Simulation summary

We ran r²SCAN on BaYCuSi₃ (Fmmm) and found that its R(450 nm) is 45 %, its R(550 nm) is 43 %, its R(633 nm) is 44 % and its R(650 nm) is 45 %.